Task: estimate the SevenNet-0 (machine-learned potential) result for Zn substituting for Co (site 1 of 2) in Fe5Co3B8 (Cm) (1 in 6).
Answer: substitution energy E_sub 1.48 eV

Q: What does MS0 give for Cd substituting for In in InGa3 (P4mm) (1 in 8) (remark: doubtful: it includes the strain energy of another functional's geometry)?
A: The substitution energy E_sub is 0.03 eV.

Q: What does DFT (PBEsol) give for a Cu-on-Si substitution (Cu_Si) in tetragonal diplatinum silicide (1 out of 8) (remark: doubtful: the cell's symmetry or starting geometry may have kept it from a lower structure)?
A: The substitution energy E_sub is 1.74 eV.

Q: What does r²SCAN+rVV10 give for an As-on-S substitution (As_S) (site 1 of 4) in monoclinic In3GaSe2S2 (Pm) (1 out of 8)?
A: The substitution energy E_sub is 1.86 eV.

Q: What does HSE06 hybrid DFT give for Ru substituting for Mo in TaWMoN3 (P3) (1 in 6) (remark: doubtful: it includes the strain energy of another functional's geometry)?
A: The substitution energy E_sub is -0.38 eV.

Q: What does SCAN+rVV10 give for Mg substituting for In (site 6 of 7) in In7P4As2Sb (Imm2) (1 in 14) (remark: doubtful: it includes the strain energy of another functional's geometry)?
A: The substitution energy E_sub is -0.13 eV.

Q: What does DFT (PBEsol) give for a La-on-vanadium substitution (La_V) in rutile vanadium dioxide (P4_2/mnm) (1 out of 8)?
A: The substitution energy E_sub is -0.59 eV.

Q: What does PET-OMat-S (machine-learned potential) give for a W-on-Pt substitution (W_Pt) in orthorhombic platinum silicide (Pnma) (1 out of 16)?
A: The substitution energy E_sub is 1.55 eV.

Q: What does HSE06 hybrid DFT give for Mo substituting for W in WN2 (Fd-3m) (1 in 8)?
A: The substitution energy E_sub is 0.60 eV.

Q: What does HSE06 hybrid DFT give for a Rh-on-Co substitution (Rh_Co) in delafossite PdCoO2 (R-3m) (1 out of 7)?
A: The substitution energy E_sub is 1.45 eV.

Q: What does optB88-vdW give for Se substituting for I in Na2TcI6 (R-3) (1 in 24) (remark: doubtful: it includes the strain energy of another functional's geometry)?
A: The substitution energy E_sub is 0.83 eV.

Q: What does r²SCAN+rVV10 give for a Fe-on-Si substitution (Fe_Si) in cubic calcium metasilicate perovskite (Pm-3m) (1 out of 8) (remark: doubtful: it includes the strain energy of another functional's geometry)?
A: The substitution energy E_sub is 5.28 eV.